VBeNaS3 [No. 63] / r²SCAN shifted to the HSE06 gap / long-wavelength limit of the optical refractive index n∞: 2.52 / high-frequency dielectric constant ε∞: 6.33 / refractive index at 589 nm: 2.80 / Δn(λ → ∞): 0.581 / birefringence at 589 nm: 1.147 / photon energy at which the direct absorption coefficient reaches 1 μm⁻¹: 1.81 eV